When Mg6Sb2PN (space group No. 225) is calculated with r2SCAN meta-GGA, the electron effective mass m_n* (density of states) is 0.53 m₀, the effective conduction band density of states (300 K) is 9.7e+18 per cm³, the ΔE to next CB is 0.00 eV, the hole effective mass m_p* is 0.44 m₀, the m_dh* is 1.1 m₀ and the N_V (300 K) is 3e+19 per cm³.

We ran BEEF-vdW on the (100) surface of Mg2Rh3In (space group Cmmm) (11.0 Å film) and found that its D(E) averaged from about 0.2 eV below to about 0.2 eV above E_F is 0.515 states/eV per atom.

When Sc3TaIr4 (space group No. 139) is calculated with r2SCAN meta-GGA, the real part of the dielectric function at 633 nm is -1.7 and the Im(ε) at 633 nm is 15.

We ran r2SCAN meta-GGA on Ta3Nb2B6 (space group No. 65) and found that its V_zz at the Nb nucleus is 2.11 ×10²¹ V/m², its niobium electric field gradient (EFG) asymmetry parameter is 0.82, its magnitude of C_Q(Nb) is 16.3 MHz and its highest zero-field quadrupole resonance frequency of the Nb nuclei is 2.57 MHz.

We ran HSE06 hybrid DFT on K2VH2F8 (space group No. 14) and found that its calculated energy gap is 3.45 eV.

When Rh2SeSCl2 (space group No. 8) is calculated with r2SCAN+rVV10, the V/N is 20.1 Å³/atom.

When KCaYBr6 (space group P-31c) is calculated with r2SCAN+rVV10, the conduction-band effective mass is 5.00 m₀.

When CaPd2Au5 (space group No. 55) is calculated with r2SCAN meta-GGA, the V_zz at the Ca nucleus is 0.83 ×10²¹ V/m², the calcium electric field gradient (EFG) asymmetry parameter is 0.62, the magnitude of C_Q(Ca) is 0.815 MHz, the highest zero-field quadrupole resonance frequency of the Ca nuclei is 0.168 MHz, the V_zz at the Pd nucleus is -2.83 ×10²¹ V/m² and the palladium electric field gradient (EFG) asymmetry parameter is 0.38.

We ran r2SCAN+U on TlCrF4 (space group No. 15) and found that its electron effective mass along b is 1.1 m₀ and its electron effective mass m_e* along the c direction is 1.2 m₀.

When BaSO4 (space group Cmcm) is calculated with HSE06 hybrid DFT, the calculated minimum direct energy gap is 7.56 eV and the calculated band-gap energy (incl. SOC) is 7.47 eV.

We ran HSE06 with spin–orbit coupling on holes in SnGeO3 (space group R-3) and found that its thermoelectric power at 600 K and a carrier density of 1e+18 cm⁻³ is 496 μV K⁻¹, its thermoelectric power at 600 K and a carrier density of 1e+19 cm⁻³ is 301 μV K⁻¹ and its thermoelectric power at 600 K and a carrier density of 1e+20 cm⁻³ is 127 μV K⁻¹.

We ran r2SCAN meta-GGA on Ba3Al5 (space group No. 194) and found that its EPC constant λ is 0.96, its percentage of the electron-phonon coupling constant λ from the three lowest branches is 13 %, its superconducting critical temperature T_c is 5.9 K, its T_c (anisotropic) is 7.0 K, its superconducting transition temperature from the McMillan formula is 6.3 K and its Allen–Dynes T_c is 6.7 K.

When the S vacancy in AcBi3S6 (space group No. 11) (2e (0.1, 0.25, 0.93)) is calculated with r2SCAN+rVV10 with HSE06 band edges (remark: further charges may be stable), the E_ZPL (electron capture, initial charge +1) is 1.04 eV, the Franck–Condon shift for electron capture at charge +1 is 0.49 eV, the ⟨ħω⟩ (e⁻ capture, initial q = +1) is 17 meV, the lower-bound estimate of the Huang–Rhys parameter S for electron trapping in charge state +1 is 28.3, the classical NMP barrier (e⁻ capture, initial charge state +1) is 0.16 eV and the vertical emission energy for radiative electron capture by the +1 state is 0.55 eV.

We ran Boltzmann equation in PET-OMat, on a structure that the potential relaxed and DFT didn't on MnPt3O6 (space group No. 65) (temperature: 300) and found that its mean lattice thermal conductivity κ_L at 300 K (BTE, machine learning potential) is 31.48 W/(m K), its lattice contribution to the thermal conductivity at 300 K, maximum over all directions (Boltzmann transport, machine-learnt potential) is 40.39 W/(m K), its lowest principal lattice thermal conductivity (LTC) at 300 K from a phonon BTE calculation with a machine learning potential (MLP) is 22.70 W/(m K), its ratio of maximum to minimum directional lattice thermal conductivity at 300 K from the Boltzmann transport equation with a machine learning interatomic potential is 1.78, its average lattice thermal conductivity without isotope scattering at 300 K from the Boltzmann transport equation with a machine-learned interatomic potential is 31.74 W/(m K) and its mean frequency-normalised phonon linewidth at 300 K from MLIP-based Boltzmann transport is 0.70 %.

When MgAg3 (space group No. 194) is calculated with r2SCAN meta-GGA, the PDOS(E_F) of silver 4d orbitals per eV per atom of Ag is 0.030.

When Ti2N on InAlAs2(001) is calculated with r2SCAN with HSE06 band edges (remark: this method failed its lab check), the n-type SBH is 0.50 eV and the p-type SBH is 0.86 eV.

We ran r2SCAN meta-GGA on Hf3Ir2Zn (space group Cmmm) and found that its bare intraband plasma frequency ħω_p is 4.53 eV, its lowest of the three principal unscreened plasma energies is 3.44 eV, its first (lowest) plasmon energy is 17.18 eV, its plasmonic quality factor −ε_1/ε_2 at 633 nm is 0.04, its solar absorptivity of the opaque material is 43 % and its luminous transmittance of a 10 nm thick film is 24 %.

We ran r2SCAN meta-GGA on Hf2C (space group No. 62) and found that its CIELAB lightness is 67, its redness (a*) is 4, its color parameter b* is 2 and its C* (CIELAB color) is 4.

We ran r2SCAN+rVV10 on BiGaO3 (space group No. 36) and found that its density ρ is 8.46 g cm⁻³, its E_hull (compound itself excluded from the hull) is 17 meV atom⁻¹ and its cohesion energy is 4.53 eV per atom.

We ran r2SCAN meta-GGA on MgZr2Se4 (space group No. 10) and found that its interband contribution to ε_2 at 0.5 eV is 14, its interband contribution to ε_2 at 0.75 eV is 5.7, its interband contribution to ε_2 at 1 eV is 3.0, its interband contribution to ε_2 at 1.25 eV is 1.8, its interband contribution to ε_2 at 1.5 eV is 1.1 and its interband contribution to ε_2 at 2 eV is 3.0.

We ran r2SCAN meta-GGA on Ru7B3 (space group P63mc) (at 300 K) and found that its phonon frequency below which 50% of the heat is carried is 75 cm-1 and its phonon frequency below which 90% of the heat is carried is 167 cm-1.

When Ca3CoScO6 (space group No. 167) is calculated with r2SCAN+U, the low-frequency dielectric constant is 13.7.

We ran r2SCAN+rVV10 on Sr3BiN (space group No. 221) and found that its average Bader volume per Sr atom is 20.4 Å3, its average Bader volume per Bi atom is 58.0 Å3 and its average Bader volume per N atom is 21.1 Å3.

We ran r2SCAN meta-GGA on Ni3Li (space group Pm-3m) and found that its density ρ is 7.194 g cm⁻³, its average nearest-neighbor distance is 2.463 Å, its a-axis length is 3.483 Å and its average distance from Ni to its 12 nearest neighbors is 2.463 Å.